First-principles data

orthorhombic Si2Sr3Zn3 in Cmcm, No. 63 was studied in DFT (r2SCAN), where its Sr-4d N(EF) per eV per Sr atom equals 0.58, its Zn-3d N(EF) per eV per Zn atom equals 0.006 and its Si-3p N(EF) per eV per Si atom equals 0.29.
rhombohedral Fe8InTi3 in R3m, No. 160 was studied in DFT (r2SCAN), where its Ti-3d N(EF) per eV per Ti atom equals 0.49, its Fe-3d N(EF) per eV per Fe atom equals 0.39, its In-5s N(EF) per eV per In atom equals 0.035 and its In-5p N(EF) per eV per In atom equals 0.38.
tetragonal CMn6NSn2 in P4/mmm, No. 123 was studied in DFT (r2SCAN), where its Mn-3d N(EF) per eV per Mn atom equals 0.37, its Sn-5s N(EF) per eV per Sn atom equals 0.022, its Sn-5p N(EF) per eV per Sn atom equals 0.28, its C-2p N(EF) per eV per C atom equals 0.12 and its N-2p N(EF) per eV per N atom equals 0.096.
Within DFT (r2SCAN), YVGe3 in P63/mmc is found to have an Y-4d N(EF) per eV per Y atom of 0.069, a V-3d N(EF) per eV per V atom of 0.52, a Ge-4s N(EF) per eV per Ge atom of 0.002 and a Ge-4p N(EF) per eV per Ge atom of 0.062.
Within DFT (r2SCAN), monoclinic Se3Ti2 in C2/m, No. 12 is found to have a Ti-3d N(EF) per eV per Ti atom of 0.98 and a Se-4p N(EF) per eV per Se atom of 0.10.
Within DFT (r2SCAN), trigonal AlCo8Nb3 in P3m1, No. 156 is found to have a Nb-4d N(EF) per eV per Nb atom of 0.99, a Co-3d N(EF) per eV per Co atom of 1.13 and an Al-3p N(EF) per eV per Al atom of 0.32.
triclinic Ni3Si2Zn in P1, No. 1 was studied in DFT (r2SCAN), where its Ni-3d N(EF) per eV per Ni atom equals 0.35, its Zn-3d N(EF) per eV per Zn atom equals 0.009 and its Si-3p N(EF) per eV per Si atom equals 0.26.
Within DFT (r2SCAN), Hf2SnP in R3m is found to have a Hf-5d N(EF) per eV per Hf atom of 0.51, a Sn-5s N(EF) per eV per Sn atom of 0.012, a Sn-5p N(EF) per eV per Sn atom of 0.28 and a P-3p N(EF) per eV per P atom of 0.043.
Within DFT (r2SCAN), tetragonal AlPt4Si3Zr2 in P-4m2, No. 115 is found to have a Zr-4d N(EF) per eV per Zr atom of 0.45, a Pt-5d N(EF) per eV per Pt atom of 0.21, an Al-3p N(EF) per eV per Al atom of 0.15 and a Si-3p N(EF) per eV per Si atom of 0.16.
Within DFT (r2SCAN), monoclinic AuCuSb4 in P2_1/c, No. 14 is found to have a Cu-3d N(EF) per eV per Cu atom of 0.16, an Au-5d N(EF) per eV per Au atom of 0.11, a Sb-5s N(EF) per eV per Sb atom of 0.055 and a Sb-5p N(EF) per eV per Sb atom of 0.42.
tetragonal Ca2Cu4GeSn3 in P-4m2, No. 115 was studied in DFT (r2SCAN), where its Ca-3d N(EF) per eV per Ca atom equals 0.29, its Cu-3d N(EF) per eV per Cu atom equals 0.12, its Sn-5s N(EF) per eV per Sn atom equals 0.050, its Sn-5p N(EF) per eV per Sn atom equals 0.52, its Ge-4s N(EF) per eV per Ge atom equals 0.082 and its Ge-4p N(EF) per eV per Ge atom equals 0.37.
Within DFT (r2SCAN), trigonal CN2Ta6 in P-31m, No. 162 is found to have a Ta-5d N(EF) per eV per Ta atom of 0.40, a C-2p N(EF) per eV per C atom of 0.059 and a N-2p N(EF) per eV per N atom of 0.037.
tetragonal Ga5PdRu4 in P4/mmm, No. 123 was studied in DFT (r2SCAN), where its Ru-4d N(EF) per eV per Ru atom equals 1.23, its Pd-4d N(EF) per eV per Pd atom equals 0.16, its Ga-4s N(EF) per eV per Ga atom equals 0.027 and its Ga-4p N(EF) per eV per Ga atom equals 0.13.
Within DFT (r2SCAN), orthorhombic Ag3Au4Pd4 in Immm, No. 71 is found to have a Pd-4d N(EF) per eV per Pd atom of 0.50, an Ag-4d N(EF) per eV per Ag atom of 0.043 and an Au-5d N(EF) per eV per Au atom of 0.085.
Within DFT (r2SCAN), Ti7In3 in C2/m is found to have a Ti-3d N(EF) per eV per Ti atom of 0.74, an In-5s N(EF) per eV per In atom of 0.014 and an In-5p N(EF) per eV per In atom of 0.19.
Within DFT (r2SCAN), PdCrS2 in P63/mmc is found to have a Pd-4d N(EF) per eV per Pd atom of 0.72, a Cr-3d N(EF) per eV per Cr atom of 0.53 and a S-3p N(EF) per eV per S atom of 0.21.
orthorhombic Ga14MgSn in Amm2, No. 38 was studied in DFT (r2SCAN), where its Ga-4s N(EF) per eV per Ga atom equals 0.098, its Ga-4p N(EF) per eV per Ga atom equals 0.29, its Sn-5s N(EF) per eV per Sn atom equals 0.077 and its Sn-5p N(EF) per eV per Sn atom equals 0.29.
Y2Al3 in Immm was studied in DFT (r2SCAN), where its Y-4d N(EF) per eV per Y atom equals 0.85 and its Al-3p N(EF) per eV per Al atom equals 0.32.
Within DFT (r2SCAN), orthorhombic In2Pd3ZnZr3 in Amm2, No. 38 is found to have a Zr-4d N(EF) per eV per Zr atom of 0.57, a Pd-4d N(EF) per eV per Pd atom of 0.12, a Zn-3d N(EF) per eV per Zn atom of 0.006, an In-5s N(EF) per eV per In atom of 0.021 and an In-5p N(EF) per eV per In atom of 0.29.
cubic CoFeIrZn in F-43m, No. 216 was studied in DFT (r2SCAN), where its Fe-3d N(EF) per eV per Fe atom equals 0.20, its Co-3d N(EF) per eV per Co atom equals 1.32, its Ir-5d N(EF) per eV per Ir atom equals 0.51 and its Zn-3d N(EF) per eV per Zn atom equals 0.032.
rhombohedral Au2Zn15Zr2 in R-3m, No. 166 was studied in DFT (r2SCAN), where its Zr-4d N(EF) per eV per Zr atom equals 1.01, its Au-5d N(EF) per eV per Au atom equals 0.054 and its Zn-3d N(EF) per eV per Zn atom equals 0.006.
tetragonal NbSb2 in I4/mcm, No. 140 was studied in DFT (r2SCAN), where its Nb-4d N(EF) per eV per Nb atom equals 1.16, its Sb-5s N(EF) per eV per Sb atom equals 0.049 and its Sb-5p N(EF) per eV per Sb atom equals 0.26.
orthorhombic STlZr3 in Cmcm, No. 63 was studied in DFT (r2SCAN), where its Zr-4d N(EF) per eV per Zr atom equals 0.92, its Tl-6s N(EF) per eV per Tl atom equals 0.018, its Tl-6p N(EF) per eV per Tl atom equals 0.21 and its S-3p N(EF) per eV per S atom equals 0.048.
La2Ag3Al in Cm was studied in DFT (r2SCAN), where its La-5d N(EF) per eV per La atom equals 1.01, its La-4f N(EF) per eV per La atom equals 0.11, its Ag-4d N(EF) per eV per Ag atom equals 0.051 and its Al-3p N(EF) per eV per Al atom equals 0.59.